Calculated properties

* ordered Zr₀.₅Ti₀.₅ in P4/mmm, No. 123: DFT (LDA) conventional cell volume (2 atoms) 37.62 Å³